AlMg2AgS4 [I-42m], valence-band holes by HSE06+SOC → Seebeck coefficient at 600 K (doping 1e+18 per cm³) 780 μV/K, Seebeck coefficient at 600 K (doping 1e+19 per cm³) 582 μV/K, Seebeck coefficient at 600 K (doping 1e+20 per cm³) 384 μV/K, Seebeck coefficient at 600 K (doping 1e+21 per cm³) 190 μV/K
Rh2ErB2C [I4/mmm] by DFT (r2SCAN) → states at the Fermi level 0.33 per eV per atom
ScSeCl [Pmmn] by r2SCAN+rVV10 → hole density of states mass 1.4 m_e, effective density of valence states at 300 K 4.4e+19 per cm³, distance to the next valence band 0.44 eV
Mn2CoIn [F-43m] by optB88-vdW (remark: not the ground state) → density of states within about 0.2 eV of the Fermi level 0.774 states/eV per atom, mean Fermi velocity 2.915 10⁵ m/s, spin polarisation near the Fermi level -34.33 %, largest spin moment on one atom 3.353 μB
2H-CrS2 by r2SCAN+rVV10 → mean electron mass 3.90 electron masses
CoCuO2 [P63/mmc] by r2SCAN+U+rVV10 → energy of formation -1.04 eV per atom
ordered In0.25Al0.75P0.75As0.25 [P1], substitutional Sn impurity at the Al site (site 2 of 3), 1 in 12 by DFT-LDA (remark: doubtful: it includes the strain energy of another functional's geometry) → substitution energy 2.00 eV
Fe2C3O9 [R3] by r2SCAN+U shifted to the HSE06 gap → onset of direct absorption at 1 per μm 3.47 eV, computed onset above band gap 0.00 eV, onset of direct absorption at 10 per μm 3.60 eV, direct absorption at 589 nm 0.00 per μm, efficiency of an ideal solar cell 0.5 μm thick by direct absorption 1.4 %